DFT results

At the DFT (r2SCAN) level, CaY2In in P4/mmm shows an energy above the hull (EAH) of 90 meV/atom, a cohesive energy of the solid of 3.47 eV atom⁻¹, a density of states at the Fermi energy of 0.58 per eV per atom, a γ<sub>band</sub> of 5.44 mJ/(mol K²) and a ρ<sub>calc</sub> of 4.65 g/cm^3.
According to DFT (r2SCAN), Eu<sub>2</sub>AuGe<sub>3</sub> in #69 has an energy above the hull (EAH) of 0.0 meV/atom, a cohesive energy of the solid of 3.99 eV atom⁻¹, a density of states at the Fermi energy of 0.43 per eV per atom, a γ<sub>band</sub> of 6.12 mJ/(mol K²), a ρ<sub>calc</sub> of 8.45 g/cm^3 and a formation energy with SOC of -0.762 eV atom⁻¹.
According to DFT (r2SCAN), Ba4GaO in Pmn21 has an energy above the hull (EAH) of 39 meV/atom, a cohesive energy of the solid of 3.36 eV atom⁻¹, a density of states at the Fermi energy of 0.56 per eV per atom, a γ<sub>band</sub> of 7.92 mJ/(mol K²) and a ρ<sub>calc</sub> of 4.34 g/cm^3.
At the DFT (r2SCAN) level, Sr<sub>5</sub>Ge<sub>5</sub>Si<sub>2</sub> in #12 shows an energy above the hull (EAH) of 92 meV/atom, a cohesive energy of the solid of 3.66 eV atom⁻¹, a density of states at the Fermi energy of 0.31 per eV per atom, a γ<sub>band</sub> of 8.8 mJ/(mol K²) and a ρ<sub>calc</sub> of 4.44 g/cm^3.
According to DFT (r2SCAN), Ba2ZnIn in P4/mmm has an energy above the hull (EAH) of 61 meV/atom, a cohesive energy of the solid of 2.32 eV atom⁻¹, a density of states at the Fermi energy of 0.71 per eV per atom, a γ<sub>band</sub> of 6.68 mJ/(mol K²) and a ρ<sub>calc</sub> of 5.12 g/cm^3.
At the DFT (r2SCAN) level, ScRh2Ga3 in Cmcm shows an energy above the hull (EAH) of 97 meV/atom, a cohesive energy of the solid of 4.62 eV atom⁻¹, a density of states at the Fermi energy of 0.37 per eV per atom, a γ<sub>band</sub> of 5.22 mJ/(mol K²) and a ρ<sub>calc</sub> of 7.80 g/cm^3.
At the DFT (r2SCAN) level, Nb<sub>4</sub>VMo in #164 shows an energy above the hull (EAH) of 65 meV/atom, a cohesive energy of the solid of 6.01 eV atom⁻¹, a density of states at the Fermi energy of 1.06 per eV per atom, a γ<sub>band</sub> of 15.06 mJ/(mol K²) and a ρ<sub>calc</sub> of 8.49 g/cm^3.
At the DFT (r2SCAN) level, Ti<sub>6</sub>CuAl in #187 shows an energy above the hull (EAH) of 66 meV/atom, a cohesive energy of the solid of 4.57 eV atom⁻¹, a density of states at the Fermi energy of 0.73 per eV per atom, a γ<sub>band</sub> of 13.68 mJ/(mol K²) and a ρ<sub>calc</sub> of 4.84 g/cm^3.
According to r²SCAN+rVV10, In<sub>5</sub>Sn<sub>2</sub>Bi<sub>4</sub> in #10 has an energy above the hull (EAH) of 112 meV/atom, a cohesive energy of the solid of 2.68 eV atom⁻¹, a density of states at the Fermi energy of 0.38 per eV per atom, a γ<sub>band</sub> of 9.8 mJ/(mol K²), a ρ<sub>calc</sub> of 8.30 g/cm^3 and a formation energy with SOC of 0.082 eV atom⁻¹.
At the r²SCAN+rVV10 level, Fe<sub>2</sub>TaTe<sub>3</sub> in #11 shows an energy above the hull (EAH) of 21 meV/atom, a cohesive energy of the solid of 4.52 eV atom⁻¹, a density of states at the Fermi energy of 0.20 per eV per atom, a γ<sub>band</sub> of 2.88 mJ/(mol K²), a ρ<sub>calc</sub> of 7.83 g/cm^3 and a formation energy with SOC of -0.228 eV atom⁻¹.
According to r²SCAN+rVV10, V<sub>7</sub>Se<sub>12</sub> in #12 has an energy above the hull (EAH) of 66 meV/atom, a cohesive energy of the solid of 4.40 eV atom⁻¹, a density of states at the Fermi energy of 0.30 per eV per atom, a γ<sub>band</sub> of 13.3 mJ/(mol K²) and a ρ<sub>calc</sub> of 5.79 g/cm^3.
According to DFT (r2SCAN), La<sub>2</sub>Ag<sub>3</sub>AuGa<sub>4</sub> in #115 has an energy above the hull (EAH) of 68 meV/atom, a cohesive energy of the solid of 3.62 eV atom⁻¹, a density of states at the Fermi energy of 0.59 per eV per atom, a γ<sub>band</sub> of 14.0 mJ/(mol K²), a ρ<sub>calc</sub> of 8.49 g/cm^3 and a formation energy with SOC of -0.504 eV atom⁻¹.
At the DFT (r2SCAN) level, VPd<sub>4</sub>Pt<sub>3</sub> in #59 shows an energy above the hull (EAH) of 18 meV/atom, a cohesive energy of the solid of 5.02 eV atom⁻¹, a density of states at the Fermi energy of 1.00 per eV per atom, a γ<sub>band</sub> of 18.80 mJ/(mol K²), a ρ<sub>calc</sub> of 14.91 g/cm^3 and a formation energy with SOC of -0.252 eV atom⁻¹.
According to DFT (r2SCAN), BaIrAgIn<sub>2</sub> in #123 has an energy above the hull (EAH) of 102 meV/atom, a cohesive energy of the solid of 3.67 eV atom⁻¹, a density of states at the Fermi energy of 0.34 per eV per atom, a γ<sub>band</sub> of 4.05 mJ/(mol K²), a ρ<sub>calc</sub> of 7.88 g/cm^3 and a formation energy with SOC of -0.301 eV atom⁻¹.
At the DFT (r2SCAN) level, SrNi<sub>3</sub>Cu<sub>9</sub> in #12 shows an energy above the hull (EAH) of 53 meV/atom, a cohesive energy of the solid of 3.90 eV atom⁻¹, a density of states at the Fermi energy of 0.42 per eV per atom, a γ<sub>band</sub> of 12.7 mJ/(mol K²) and a ρ<sub>calc</sub> of 8.20 g/cm^3.
According to DFT (r2SCAN), Cu3Au2 in Immm has an energy above the hull (EAH) of 39 meV/atom, a cohesive energy of the solid of 3.72 eV atom⁻¹, a density of states at the Fermi energy of 0.27 per eV per atom, a γ<sub>band</sub> of 3.20 mJ/(mol K²), a ρ<sub>calc</sub> of 13.81 g/cm^3 and a formation energy with SOC of -0.017 eV atom⁻¹.
According to DFT (r2SCAN), CaRhSn<sub>5</sub> in #123 has an energy above the hull (EAH) of 79 meV/atom, a cohesive energy of the solid of 3.74 eV atom⁻¹, a density of states at the Fermi energy of 0.31 per eV per atom, a γ<sub>band</sub> of 5.18 mJ/(mol K²), a ρ<sub>calc</sub> of 7.19 g/cm^3 and a formation energy with SOC of -0.329 eV atom⁻¹.
According to DFT (r2SCAN), Mo in #223 has an energy above the hull (EAH) of 111 meV/atom, a cohesive energy of the solid of 5.52 eV atom⁻¹, a density of states at the Fermi energy of 0.52 per eV per atom, a γ<sub>band</sub> of 1.21 mJ/(mol K²) and a ρ<sub>calc</sub> of 10.03 g/cm^3. In the lab, Mo (Im-3m) shows a cohesive energy of 157 kcal/mol (300 K) and a Sommerfeld coefficient of 1.75 mJ/(mol K²) (enriched isotope Mo-92, ac calorimetry). In the lab, Mo (bc cubic, Im-3m) shows a density of 10.2 g/cm³ (293 K).
At the DFT (r2SCAN) level, SrMg2Zn3 in Cmcm shows an energy above the hull (EAH) of 32 meV/atom, a cohesive energy of the solid of 1.76 eV atom⁻¹, a density of states at the Fermi energy of 0.41 per eV per atom, a γ<sub>band</sub> of 5.76 mJ/(mol K²) and a ρ<sub>calc</sub> of 4.10 g/cm^3.
At the DFT (r2SCAN) level, Mg<sub>3</sub>AgAu in #221 shows an energy above the hull (EAH) of 48 meV/atom, a cohesive energy of the solid of 2.63 eV atom⁻¹, a density of states at the Fermi energy of 0.32 per eV per atom, a γ<sub>band</sub> of 3.80 mJ/(mol K²), a ρ<sub>calc</sub> of 6.61 g/cm^3 and a formation energy with SOC of -0.353 eV atom⁻¹.
At the DFT (r2SCAN) level, La<sub>5</sub>AgZn<sub>4</sub> in #123 shows an energy above the hull (EAH) of 0.0 meV/atom, a cohesive energy of the solid of 3.16 eV atom⁻¹, a density of states at the Fermi energy of 0.92 per eV per atom, a γ<sub>band</sub> of 21.7 mJ/(mol K²) and a ρ<sub>calc</sub> of 6.62 g/cm^3.
According to DFT (r2SCAN), Zr2Co2Ga in C2/c has an energy above the hull (EAH) of 54 meV/atom, a cohesive energy of the solid of 5.13 eV atom⁻¹, a density of states at the Fermi energy of 0.55 per eV per atom, a γ<sub>band</sub> of 6.45 mJ/(mol K²) and a ρ<sub>calc</sub> of 7.70 g/cm^3.
At the DFT (r2SCAN) level, Ca<sub>3</sub>Ga<sub>9</sub>Ge<sub>2</sub> in #71 shows an energy above the hull (EAH) of 100 meV/atom, a cohesive energy of the solid of 3.17 eV atom⁻¹, a density of states at the Fermi energy of 0.33 per eV per atom, a γ<sub>band</sub> of 11.1 mJ/(mol K²) and a ρ<sub>calc</sub> of 5.30 g/cm^3.
According to DFT (r2SCAN), Ti<sub>2</sub>VAu in #131 has an energy above the hull (EAH) of 0.0 meV/atom, a cohesive energy of the solid of 4.69 eV atom⁻¹, a density of states at the Fermi energy of 0.70 per eV per atom, a γ<sub>band</sub> of 6.60 mJ/(mol K²), a ρ<sub>calc</sub> of 8.98 g/cm^3 and a formation energy with SOC of -0.359 eV atom⁻¹.
At the r²SCAN+rVV10 level, AgSn<sub>2</sub>Sb<sub>2</sub> in #12 shows an energy above the hull (EAH) of 85 meV/atom, a cohesive energy of the solid of 3.07 eV atom⁻¹, a density of states at the Fermi energy of 0.33 per eV per atom, a γ<sub>band</sub> of 3.85 mJ/(mol K²), a ρ<sub>calc</sub> of 7.05 g/cm^3 and a formation energy with SOC of 0.075 eV atom⁻¹.
According to DFT (r2SCAN), V<sub>4</sub>Cr<sub>3</sub>Ga in #123 has an energy above the hull (EAH) of 93 meV/atom, a cohesive energy of the solid of 4.05 eV atom⁻¹, a density of states at the Fermi energy of 0.81 per eV per atom, a γ<sub>band</sub> of 15.36 mJ/(mol K²) and a ρ<sub>calc</sub> of 6.88 g/cm^3.
According to DFT (r2SCAN), ScTiCu4GaAl in P4/mmm has an energy above the hull (EAH) of 7 meV/atom, a cohesive energy of the solid of 4.21 eV atom⁻¹, a density of states at the Fermi energy of 0.25 per eV per atom, a γ<sub>band</sub> of 4.72 mJ/(mol K²) and a ρ<sub>calc</sub> of 6.63 g/cm^3.
According to DFT (r2SCAN), Ba<sub>2</sub>Pt<sub>3</sub>NbO<sub>12</sub> in #5 has an energy above the hull (EAH) of 103 meV/atom, a cohesive energy of the solid of 5.01 eV atom⁻¹, a density of states at the Fermi energy of 0.19 per eV per atom, a γ<sub>band</sub> of 8.1 mJ/(mol K²), a ρ<sub>calc</sub> of 7.27 g/cm^3 and a formation energy with SOC of -1.606 eV atom⁻¹.
At the DFT (r2SCAN) level, Ba<sub>2</sub>Pt<sub>6</sub>GaB in #166 shows an energy above the hull (EAH) of 38 meV/atom, a cohesive energy of the solid of 5.45 eV atom⁻¹, a density of states at the Fermi energy of 0.39 per eV per atom, a γ<sub>band</sub> of 9.2 mJ/(mol K²), a ρ<sub>calc</sub> of 13.03 g/cm^3 and a formation energy with SOC of -0.689 eV atom⁻¹.
At the DFT (r2SCAN) level, Mg3AgAu5 in P63/mcm shows an energy above the hull (EAH) of 25 meV/atom, a cohesive energy of the solid of 3.22 eV atom⁻¹, a density of states at the Fermi energy of 0.31 per eV per atom, a γ<sub>band</sub> of 6.57 mJ/(mol K²), a ρ<sub>calc</sub> of 12.29 g/cm^3 and a formation energy with SOC of -0.432 eV atom⁻¹.
At the r²SCAN+U level, Li<sub>4</sub>MnAlO<sub>6</sub> in #5 shows an energy above the hull (EAH) of 60 meV/atom, a density of states at the Fermi energy of 0.39 per eV per atom, a γ<sub>band</sub> of 11.2 mJ/(mol K²) and a ρ<sub>calc</sub> of 3.50 g/cm^3.
At the DFT (r2SCAN) level, HfZr<sub>2</sub>NiPt<sub>2</sub>Al<sub>3</sub> in #38 shows an energy above the hull (EAH) of 4 meV/atom, a cohesive energy of the solid of 5.93 eV atom⁻¹, a density of states at the Fermi energy of 0.22 per eV per atom, a γ<sub>band</sub> of 4.68 mJ/(mol K²), a ρ<sub>calc</sub> of 9.66 g/cm^3 and a formation energy with SOC of -0.983 eV atom⁻¹.